Simulation summary

Within r2SCAN+U, NiFe2V3(PO4)6 (P1) is found to have an elastic modulus c45 of -11.6 GPa, an elastic modulus c46 of -1.4 GPa and an elastic modulus c56 of 5.3 GPa.
Within r2SCAN+rVV10, BaAg2GaSe4 (I222) is found to have an elastic modulus c44 of 17.8 GPa, an elastic modulus c55 of 15.2 GPa and an elastic modulus c66 of 25.6 GPa.
BaBi2O4 (C2/m) was studied in r2SCAN+rVV10, where its elastic modulus c44 equals 22.1 GPa, its elastic modulus c55 equals 18.1 GPa, its elastic modulus c66 equals 12.4 GPa, its elastic modulus c15 equals 4.7 GPa, its elastic modulus c25 equals 2.2 GPa and its elastic modulus c35 equals 8.0 GPa.
Within r²SCAN, La4SnSi3 (Cm) is found to have an elastic modulus c46 of -2.2 GPa.
Within r2SCAN+rVV10, TaSb3S8 (R-3m) is found to have an elastic modulus c11 of 123 GPa, an elastic modulus c12 of 36.3 GPa, an elastic modulus c13 of 10.2 GPa, an elastic modulus c33 of 31.6 GPa, an elastic modulus c44 of 8.3 GPa and an elastic modulus c14 of 2.6 GPa.
Within r2SCAN+rVV10, CuInF6 (C2/m) is found to have an elastic modulus c11 of 190 GPa, an elastic modulus c12 of 8.5 GPa, an elastic modulus c13 of 110 GPa, an elastic modulus c22 of 50.5 GPa, an elastic modulus c23 of 10.0 GPa and an elastic modulus c33 of 161 GPa.
Within r²SCAN, RhPd2Zn3Ga3 (P-62m) is found to have an elastic modulus c11 of 201 GPa, an elastic modulus c12 of 130 GPa, an elastic modulus c13 of 112 GPa, an elastic modulus c33 of 110 GPa and an elastic modulus c44 of 40.8 GPa.
Within r²SCAN, Ba20Ta8O39 (C2) is found to have an elastic modulus c44 of 42.2 GPa, an elastic modulus c55 of 56.4 GPa, an elastic modulus c66 of 39.8 GPa, an elastic modulus c15 of 3.2 GPa, an elastic modulus c25 of -0.2 GPa and an elastic modulus c35 of 4.3 GPa.
Within r²SCAN, Ag2MgInS4 (I-4) is found to have an elastic modulus c16 of 0.4 GPa.
LaPd2AsP (P4/nmm) was studied in r²SCAN, where its elastic modulus c11 equals 173 GPa, its elastic modulus c12 equals 86.4 GPa, its elastic modulus c13 equals 106 GPa, its elastic modulus c33 equals 176 GPa, its elastic modulus c44 equals 56.7 GPa and its elastic modulus c66 equals 33.3 GPa.
Within r2SCAN+rVV10, AgRuF7 (P21/c) is found to have an elastic modulus c46 of -0.9 GPa.
Zr5Fe2 (C2/c) was studied in r²SCAN, where its elastic modulus c44 equals 28.8 GPa, its elastic modulus c55 equals 36.7 GPa, its elastic modulus c66 equals 27.2 GPa, its elastic modulus c15 equals 8.5 GPa, its elastic modulus c25 equals -2.0 GPa and its elastic modulus c35 equals 0.3 GPa.